DFT results

We ran LDA on B2 NiAl [Pm-3m] and found that its unit cell volume (2 atoms) is 22.72 Å³ and its volume per atom is 11.36 Å³.
We ran SevenNet-l3i5+D3(BJ) (machine-learned potential) on GeC [P3m1] and found that its unit cell volume (Z = 10) is 238.5 Å³.
When orthorhombic La4SrAs5 [Immm] is calculated with r2SCAN+rVV10, the unit cell volume (Z = 2) is 594.8 Å³ and the volume per atom is 29.74 Å³.
When rhombohedral MoPr6O12 [R-3] is calculated with r²SCAN, the unit cell volume (hexagonal axes, 57 atoms) is 889.8 Å³.